DFT results

triclinic Ga₃Sb₃Te₄Se₂ (P1̄)
functional: N12
volume of the conventional unit cell: 327.0 Å³
number of formula units Z: 1

gamma-InSe (R3m)
functional: LDA
conventional cell volume (hexagonal axes): 338.5 Å³
number of atoms in the cell: 12
volume per atom: 28.20 Å³

monoclinic Li₃LaO₃ (P2₁/m)
functional: r2SCAN
unit cell volume (Z = 2): 166.2 Å³

tetragonal CaMg₄Ag₂ (P4₂/mnm)
functional: r2SCAN
cell volume (Z = 2): 316.5 Å³

orthorhombic TaV (Cmmm)
functional: PET-OMAD-S (machine-learned potential)
unit cell volume: 61.79 Å³
number of formula units Z: 2
volume per atom: 15.45 Å³

L12 Ni3Fe (Pm-3m)
functional: SevenNet-l3i5 (machine-learned potential)
cell volume (Z = 1): 44.28 Å³

tetragonal RbPb₂Br₅ (I4/mcm)
functional: LDA
unit cell volume (Z = 4): 941.4 Å³

hexagonal Zn₃Cu (P6₃/mmc)
functional: HSEsol+SOC
cell volume (8 atoms): 105.2 Å³

hexagonal Ti₂Mg (P6₃/mmc)
functional: PBEsol
unit cell volume: 106.9 Å³
number of formula units Z: 2

cubic YScO₃ (Pm3̄m)
functional: r2SCAN
unit cell volume (5 atoms): 63.27 Å³
volume per atom: 12.65 Å³

monoclinic HfSnGe₂O₈ (P2/m)
functional: PBEsol
unit cell volume (Z = 1): 130.3 Å³

orthorhombic Zr₃TiN₄ (Pmm2)
functional: r²SCAN+D3(BJ)-ATM
unit-cell volume: 91.03 Å³
number of formula units Z: 1

cubic PdCu₄Sn (F4̄3m)
functional: HSEsol
volume of the unit cell: 322.7 Å³
number of atoms in the cell: 24

monoclinic Na₈AuSc₇O₁₆ (C2/m)
functional: r2SCAN
cell volume: 759.7 Å³
number of atoms in the cell: 64

monoclinic Sb₄S₅ (P2₁)
functional: r²SCAN+D3(BJ)
volume of the conventional unit cell (Z = 2): 526.7 Å³
volume per atom: 29.26 Å³

monoclinic KNa₃Ag₈S₆ (Cm)
functional: PBEsol
volume of the unit cell: 729.5 Å³
number of formula units Z: 2